Calculated properties

Hf4SiC2As (P-6m2) by PET-OMat-S (machine-learned potential) → formation energy -0.9 eV/atom
Sc4GaS3 (scandium gallium sulfide) (I4/mmm, no. 139) by DFT-r2SCAN → mean Bader charge (Sc) 1.61 e, mean Bader charge (Ga) -1.78 e, mean Bader charge (S) -1.55 e